Computed values

V3AlC2 in P63/mmc
functional: DFT-r2SCAN
shear modulus: 163 GPa
Young's modulus E: 388 GPa
Poisson ratio: 0.19
crystallographic density D_x: 5.19 g/cm3
bulk modulus −V(∂P/∂V): 211 GPa
A^U: 0.03

monoclinic Ba3AlN3 in P21/c
functional: DFT-HSE06
minimum anti-site pair energy: 2.79 eV

tetragonal Ba2P in I41/amd
functional: DFT-HSE06
average volume per atom: 49 Å³ per atom

tetragonal LaMn2Si2 in I4/mmm, (103) slab, slab: large
functional: BEEF-vdW, on RPBE's structures
E_ads(O) from BEEF-vdW: -1.89 eV

cinnabar-type mercury selenide, antisite Hg on the Se sublattice
functional: r2SCAN+rVV10 with HSE06 band edges
(2+/+) level relative to the valence band maximum: 0.91 eV
(2+/+) level's depth below the conduction band minimum: 0.52 eV
(+/0) level relative to the valence band maximum: 0.93 eV
donor ionization energy (+/0): 0.50 eV

rhombohedral ScTi2Co9 in R-3m
functional: DFT-r2SCAN
worst-axis ρ_0λ: 15.2 ×10⁻¹⁶ Ω m²
charge-current spin polarization P_j: 53 %

cubic TbBi (terbium bismuthide) in Fm-3m
functional: r2SCAN+rVV10
D(E_F) with spin-orbit interaction: 0.14 per eV per atom

monoclinic Ge7F16 in Cc
functional: DFT-r2SCAN
crystallographic density D_x: 3.88 g/cm3
ΔE vs. competing phases: 3 meV per atom
cohesion energy: 4.07 eV/atom